{"formula": "strontium molybdate (001)/beryllium selenide (110)", "xc": "r2SCAN+rVV10 with HSE06 band edges", "valence band step from BeSe to SrMoO4 [eV]": -3.56, "conduction band step from BeSe to SrMoO4 [eV]": -1.72}
{"formula": "KSrP", "sg": "P4/nmm", "xc": "DD-RSH-CAM with spin-orbit coupling", "offset of the lowest direct gap above the band gap calculated with DD-RSH-CAM [eV]": 0.15}
{"formula": "CuZnTe2", "sg": "I-42d", "xc": "r2SCAN+rVV10", "volume-normalized absorption cross section of a small nanosphere in water (400–700 nm) [μm²/μm³]": 6.5, "volume-normalized absorption cross section of a small nanosphere in water (700–1350 nm) [μm²/μm³]": 31}
{"formula": "glassy hafnium aluminum zirconium oxide (Al/(Hf+Al+Zr) = 0.36, Zr/(Hf+Al+Zr) = 0.07)", "xc": "r2SCAN+rVV10", "remark": "a learned potential made the glass; this method failed its lab check; its conductivities tend to be low", "vibrational thermal conductivity at 100 K in the Allen–Feldman model [W/(m·K)]": 0.387, "vibrational thermal conductivity at 150 K in the Allen–Feldman model [W/(m·K)]": 0.560, "vibrational thermal conductivity at 200 K in the Allen–Feldman model [W/(m·K)]": 0.698, "vibrational thermal conductivity at 250 K in the Allen–Feldman model [W/(m·K)]": 0.801, "vibrational thermal conductivity at 400 K in the Allen–Feldman model [W/(m·K)]": 0.975, "vibrational thermal conductivity at 500 K in the Allen–Feldman model [W/(m·K)]": 1.03}
{"formula": "CsHg", "sg": "P-1", "xc": "optB88-vdW", "E_form [eV per atom]": -0.28}
{"formula": "CoNiSn4", "sg": "P4/mmm", "xc": "BEEF-vdW", "E_form [eV per atom]": -0.09}
{"formula": "LaMgNi", "sg": "Pmma", "xc": "r2SCAN", "D(E_F) [per eV per atom]": 0.69}
{"formula": "SrCaMgSbAs", "sg": "Cmc21", "xc": "r2SCAN+rVV10", "energy above the convex hull [meV per atom]": 41, "atomization energy per atom [eV per atom]": 3.53, "volumetric mass density [g/cm3]": 3.93, "formation energy per atom including spin-orbit coupling [eV per atom]": -1.161}
{"formula": "Tl2Cu2SnSe4", "sg": "Fmm2", "case": "(110) surface, 16.0 Å film", "xc": "r2SCAN", "remark": "doubtful: the cells may differ in a second way, such as a distortion that only some of them made, so their differences needn't come from the stated change", "calculated minimum direct energy gap [eV]": 0.818}
{"formula": "La6SnS5", "sg": "C2/m", "xc": "r2SCAN+rVV10", "N(E_F) including spin-orbit coupling [per eV per atom]": 0.43}
{"formula": "Rb5AuF8", "sg": "I-4", "xc": "r2SCAN", "4p-projected electron count per Rb site in the occupied bands": 6.0, "occupied Rb 4p band center relative to the valence band maximum [eV]": -7.69, "5d-projected electron count per Au site in the occupied bands": 8.6, "occupied Au 5d band center relative to the valence band maximum [eV]": -3.54, "2p-projected electron count per F site in the occupied bands": 5.7, "occupied F 2p band center relative to the valence band maximum [eV]": -1.58}
{"formula": "Y3PdCu2", "sg": "Cmmm", "xc": "r2SCAN", "spectral position of the reflectivity minimum [nm]": 410, "reflectance at the local minimum of the reflection spectrum [%]": 28}
{"formula": "SrCa2Ga3", "sg": "Cmmm", "xc": "r2SCAN", "cell volume per atom [Å³/atom]": 25.9}
{"formula": "C42H24N16Te2", "sg": "P-1", "xc": "optB86b-vdW", "remark": "doubtful: the gap is so narrow that the bands may be crossed or inverted", "calculated minimum direct energy gap [eV]": 0.078}
{"formula": "SmOI", "sg": "P4/nmm", "xc": "HSE06", "remark": "4f levels left out", "calculated energy band gap [eV]": 4.61}
{"formula": "Cu2WS4", "sg": "P-42m", "case": "holes in the valence band", "xc": "r2SCAN + SOC", "900 K Seebeck coefficient when doped to 1e+18 carriers per cubic centimeter [μV K⁻¹]": 771, "900 K Seebeck coefficient when doped to 1e+19 carriers per cubic centimeter [μV K⁻¹]": 577, "900 K Seebeck coefficient when doped to 1e+20 carriers per cubic centimeter [μV K⁻¹]": 380, "900 K Seebeck coefficient when doped to 1e+21 carriers per cubic centimeter [μV K⁻¹]": 189}
{"formula": "TlCrSnBr6", "sg": "P312", "xc": "r2SCAN+U+rVV10", "electron band mass [m₀]": 3.40}
{"formula": "LaPtPdAu", "sg": "Pmmm", "xc": "PET-OMAD-S (machine-learned potential)", "cell volume per atom [Å³/atom]": 19.1}
{"formula": "BaTb2NiO5", "sg": "Immm", "case": "at 300 K", "xc": "r2SCAN+U", "50% quantile of the κ_L-weighted phonon frequency distribution [cm⁻¹]": 65, "90% quantile of the κ_L-weighted phonon frequency distribution [cm⁻¹]": 270}
{"formula": "rock-salt MnN(210)", "case": "terminated by a half-occupied layer of MnN over MnN", "xc": "r2SCAN", "surface energy per unit area [J m-2]": 1.49}
{"formula": "YFeAl4", "sg": "P2_1/m", "xc": "r2SCAN", "d_NN(Fe–Al) [Å]": 2.34, "smallest aluminum–aluminum separation d_min [Å]": 2.55, "d_NN(Y–Al) [Å]": 3.01}
{"formula": "Hf3RuGa3", "sg": "Cmcm", "xc": "r2SCAN", "N(E_F) including spin-orbit coupling [per eV per atom]": 0.49}
{"formula": "cubic CsClO4", "sg": "F-43m", "xc": "r2SCAN", "mean Bader charge on cesium atoms [e]": 0.94, "mean Bader charge on chlorine atoms [e]": 3.28, "mean Bader charge on oxygen atoms [e]": -1.05}
{"formula": "Ti4IrCo", "sg": "P4/mmm", "case": "W_Ti center (next to 4 Co, 1 Ir and 9 Ti), 1 in 16", "xc": "PBEsol", "D(E) averaged from about 0.4 eV below to about 0.4 eV above E_F [states/eV per atom]": 0.699, "net μ_spin per cell [μ_B]": 0.000, "maximum atom-resolved spin moment [μ_B]": 0.000, "near-E_F spin polarization [%]": 2.94}